DFT results

Calculations on SrRu(BO3)2 (R-3) with r²SCAN yield a calculated bandgap of 0.50 eV. With r²SCAN+U, we obtain for Li2CrO3 (C2/c) a shear modulus G of 104 GPa and an E of 249 GPa. Calculations on TiPdCu (I4mm) with r²SCAN yield a bulk modulus K of 171 GPa. With HSE06, we obtain for CuUF6 (P-1) a calculated bandgap of 2.07 eV. Calculations on the Ag2O(110)/NaI(100) heterojunction with r²SCAN+rVV10 with HSE06 band edges yield a valence band offset Ev(Ag2O) − Ev(NaI) of 0.70 eV and a conduction band offset Ec(Ag2O) − Ec(NaI) of -2.74 eV. With r²SCAN+U, we obtain for KLi2MoF6 (C2) a saturation magnetisation μ_0M_s of 0.24 T. Calculations on ZnCrSnSe4 (Imma) with r²SCAN yield a Zn 3d contribution to N(EF) in states per eV per Zn atom of 0.005, a Cr 3d contribution to N(EF) in states per eV per Cr atom of 0.90, a Sn 5s contribution to N(EF) in states per eV per Sn atom of 0.37, a Sn 5p contribution to N(EF) in states per eV per Sn atom of 0.050 and a Se 4p contribution to N(EF) in states per eV per Se atom of 0.25. With r²SCAN, we obtain for AlBN2 (P-4m2) a lowest optical phonon frequency at Γ (imaginary shown as negative) of 446.0 cm^-1, an average lattice thermal conductivity at 300 K of 96.31 W m-1 K-1, a κ_lat ⊥ c at 300 K of 104.0 W m-1 K-1, a lattice thermal conductivity κL along c at 300 K of 81.01 W m-1 K-1 and an isotopically pure lattice thermal conductivity κ_pure at 300 K, averaged over x, y and z of 98.83 W m-1 K-1. Calculations on Sr3Mn2O8 (R-3m) with r²SCAN+U yield a mean atomic volume of 13.7 Å3/atom. With r²SCAN with HSE06's shift, we obtain for amorphous Al2O3–ZrO2–MgO (44.9 mol% Al2O3, 34.8 mol% ZrO2, 20.3 mol% MgO) (remark: a learned potential made the glass) a calculated optical band gap (Tauc) of 5.52 eV and an optical constant n at 633 nm of 1.816. Calculations on AgCuAl2S4 (I-42m) (+1% biaxial strain in the (001) plane) with MS1 yield a calculated bandgap of 1.81 eV. Calculations on Bi2SbS4Br (C2/m) with HSE06 yield a calculated direct gap Eg^dir of 1.10 eV, a calculated Eg^SOC of 0.26 eV and a calculated direct band gap with SOC of 0.75 eV. Calculations on DyFe3B2 (P6/mmm) with PBEsol yield a mean atomic volume of 10.6 Å3/atom. With r²SCAN+rVV10, we obtain for a SrGaAlTe4(100) slab (P4/nbm) (terminated by 2 Te over SrGaAl) a γ_surf of 0.33 J/m^2. With r²SCAN+U, we obtain for Cs2SrU2O7 (I4/mmm) an avg. Bader charge (Cs) of 0.84 e, an avg. Bader charge (Sr) of 1.67 e, an avg. Bader charge (U) of 2.79 e and an avg. Bader charge (O) of -1.28 e. Calculations on Na6MnSe4 (P63mc) with r²SCAN+rVV10 yield a vibrational contribution to the free energy at 50 K of 25 meV atom⁻¹, a vibrational contribution to the free energy at 100 K of 20 meV atom⁻¹, a vibrational contribution to the free energy at 200 K of -3 meV atom⁻¹, a vibrational contribution to the free energy at 298 K of -37 meV atom⁻¹, a vibrational contribution to the free energy at 600 K of -185 meV atom⁻¹ and a vibrational contribution to the free energy at 1000 K of -442 meV atom⁻¹. With r²SCAN, we obtain for RbCdAsF6 (P312) a lowest optical phonon frequency at Γ (imaginary shown as negative) of -111.4 cm^-1, an average ε∞ of 2.261, a polarization-averaged long-wavelength refractive index of 1.504 and an optical birefringence (extraordinary minus ordinary) of -0.114. With r²SCAN+rVV10, we obtain for the InP(110)/AlGaAs2(112) [zincblende (110)] interface, lattice match 2 a work of separation of 1.83 J/m^2, a shortest interatomic distance across the interface of 2.35 angstrom and a potential step due to the interface dipole of -0.11 eV. Calculations on Sr4HgTl3 (I4/mmm) with r²SCAN yield an interband imaginary permittivity ε″ at 3 eV of 4.4 and an interband imaginary permittivity ε″ at 5 eV of 4.5. Calculations on LaMnTeO6 (C2/c) with r²SCAN+U yield a magnitude of ms(Mn) with SOC of 3.36 μ_B and a net spin magnetic moment including spin–orbit interaction of 4.00 μB per formula unit. Calculations on CsNa2HgF6 (C2/m) with r²SCAN yield an E_form of -2.28 eV atom⁻¹. Calculations on Au3Bi5Sb (P31m) with r²SCAN+rVV10 yield a number of electrons in occupied 5d states per Au atom of 9.6, an Au 5d-band center vs. EF (occupied states) of -5.10 eV, a number of electrons in occupied 6s states per Bi atom of 1.9, a Bi 6s-band center vs. EF (occupied states) of -10.94 eV, a number of electrons in occupied 6p states per Bi atom of 3.2 and a Bi 6p-band center vs. EF (occupied states) of -2.92 eV. With r²SCAN, we obtain for CaMg2Zn (Cmcm) an absolute value of eQV_zz/h at the zinc nucleus of 11.6 MHz and a highest-frequency Zn NQR line of 3.36 MHz. With r²SCAN+U, we obtain for FeTi3Sn2(PO4)6 (P1) a single-crystal elastic constant C11 of 96.2 GPa, a single-crystal elastic constant C12 of 3.3 GPa, a single-crystal elastic constant C13 of 37.9 GPa, a single-crystal elastic constant C22 of 99.3 GPa, a single-crystal elastic constant C23 of 36.9 GPa and a single-crystal elastic constant C33 of 119 GPa. With r²SCAN, we obtain for high-pressure clinoenstatite (MgSiO3) (300 K) a third-order anharmonic force in classically sampled thermal configurations as a percent of the harmonic force of 13, a four-phonon percentage of the total scattering rate of heat-carrying phonons of 6 and a coherence contribution to lattice thermal conductivity in percent of 5. Calculations on a N atom occupying an O lattice site (NO) in M'-LuTaO4 (P2/c) (at (0.27, 0.43, -0.0), Wyckoff 4g, synthesis conditions most conducive to this defect) with r²SCAN with HSE06 band edges (remark: further charges may be stable) yield a defect formation energy with EF halfway between the VBM and CBM of 1.42 eV. With r²SCAN, we obtain for Ti6SiC4 (Cmcm) a Ti 3d contribution to N(EF) in states per eV per Ti atom of 0.48, a Si 3p contribution to N(EF) in states per eV per Si atom of 0.10 and a C 2p contribution to N(EF) in states per eV per C atom of 0.049. With r²SCAN+rVV10 with HSE06 band edges, we obtain for FePt(101) on top of KPrTe2(0001) (remark: this method failed a lab check: a barrier's change between two metals on one substrate; 4f levels left out) an electron injection barrier of 1.72 eV and a hole injection barrier of -0.115 eV. With r²SCAN+SOC, we obtain for conduction electrons in CaSb2O4 (C2/m) a largest ratio of power factor to scattering time at 300 K of 9.6 ×10¹⁰ W/(m K² s), a largest ratio of power factor to scattering time at 600 K of 27 ×10¹⁰ W/(m K² s) and a largest ratio of power factor to scattering time at 900 K of 45 ×10¹⁰ W/(m K² s). Calculations on a neutral Ni vacancy in Lu5Co6Ni5 (R-3m) (Ni-rich) with r²SCAN yield an energy of formation of 2.23 eV. Calculations on Ga6AlP6Sb (R3m) (using the Ga6AlAs6Sb cell parameters) with r²SCAN yield a mean nearest-neighbour (NN) spacing of 2.448 angstrom and an avg. NN distance at the P site (4 neighbors) of 2.463 angstrom. With MACE-MPA-0 (machine-learned potential), we obtain for ZrCrIr6 (P4/mmm) a mean atomic volume of 15.0 Å3/atom.